First-principles data

Compound; Symmetry; Theory; Result
orthorhombic Fe4RbCsAs4; No. 65; PET-OMat-S (machine-learned potential); "conventional cell volume 435.3 Å³; number of formula units Z 2; volume per atom 21.76 Å³"
triclinic W8Cu4Bi3LuO32; No. 2; HSE06; volume of the conventional unit cell (48 atoms) 637.4 Å³
hexagonal BP; No. 187; LDA; "conventional cell volume 61.84 Å³; number of atoms in the cell 4; volume per atom 15.46 Å³"
PtSn3O5; C2/c; r2SCAN+rVV10; "conventional cell volume (Z = 16) 1912 Å³; volume per atom 13.28 Å³"
3R-LiTiS2; R-3m; PBEsol; unit cell volume (hexagonal axes, Z = 3) 183.8 Å³
rhombohedral LaSbFe2O6; No. 155; PET-OMat-S (machine-learned potential); "unit-cell volume (hexagonal axes) 368.3 Å³; number of atoms in the cell 30; volume per atom 12.28 Å³"
monoclinic GaAl3S4Te2; No. 8; HISS; "volume of the conventional unit cell 512.6 Å³; number of atoms in the cell 20; volume per atom 25.63 Å³"
tetragonal CSi9; No. 119; GFN1-xTB (tight binding); "volume of the conventional unit cell 388.3 Å³; number of formula units Z 2; volume per atom 19.41 Å³"
orthorhombic NiLu; No. 62; r2SCAN; "unit cell volume (8 atoms) 147.4 Å³; volume per atom 18.42 Å³"
monoclinic WSb2; No. 12; PBEsol; "unit cell volume 252.6 Å³; number of atoms in the cell 12; volume per atom 21.05 Å³"
rhombohedral MgCeF6; No. 148; r2SCAN; "cell volume (hexagonal axes) 377.5 Å³; number of atoms in the cell 24; volume per atom 15.73 Å³"
CoSiP2; C2; r2SCAN; cell volume V (Z = 2) 131.5 Å³